First-principles data

## Hf2Te3Se (space group P-3m1)
hybrid DFT (HSE06) results
calculated electronic band gap: 0.06 eV

## Ag2HgO4 (space group I41/a)
hybrid DFT (HSE06) results
calculated electronic band gap: 1.90 eV

## tetragonal SrMgZnIn2 (space group I-4m2)
DFT (r2SCAN) results
calculated electronic band gap: 0.00 eV

## tetragonal CsRbCaF4 (space group I4mm)
r2SCANh results
calculated electronic band gap: 7.81 eV

## monoclinic Fe2Ir(100) (space group C2/m), t_film = 12.5 Å
DFT-PBEsol results
calculated electronic band gap: 0.00 eV

## post-perovskite MgSiO3, uniaxially strained by +1% along [010]
hybrid DFT (HSE06) results
calculated electronic band gap: 6.95 eV
expt.: unstrained MgSiO3 (enstatite, Pbca): band gap = 8.8 eV (300 K, normal-incidence specular reflectance)

## tetragonal CsRbNa2S2 (space group P4mm)
r2SCAN+D4 results
calculated electronic band gap: 3.00 eV

## monoclinic AgSn2InTe4 (space group P2/m), +3% isotropic strain within the (100) plane
hybrid DFT (HSE06) results
calculated electronic band gap: 0.00 eV

## cubic Mo6SnGe (space group Pm-3)
hybrid DFT (HSE06) results
calculated electronic band gap: 0.00 eV

## tetragonal YZrBi (space group I4/mmm), lattice parameters set to ScZrBi values
hybrid DFT (HSE06) results
calculated electronic band gap: 0.00 eV

## orthorhombic Sc2Ni3 (space group Cmce)
hybrid DFT (HSE06) results
calculated electronic band gap: 0.00 eV

## orthorhombic FeCr2IrO8 (space group Cmmm)
hybrid DFT (HSE06) results
calculated electronic band gap: 0.00 eV

## tetragonal Zr3GeO8 (space group I-42m)
MS0 results
calculated electronic band gap: 4.67 eV

## tetragonal Cs2Li4Br5Cl (space group I-42m), external pressure of 1.5 GPa
DFT-PBEsol results
calculated electronic band gap: 4.86 eV

## tetragonal Y2Sn2O5S2 (space group I4/mmm)
hybrid DFT (HSE06) results
calculated electronic band gap: 1.99 eV

## triclinic AgMnInSe3 (space group P1)
hybrid DFT (HSE06) results
calculated electronic band gap: 1.21 eV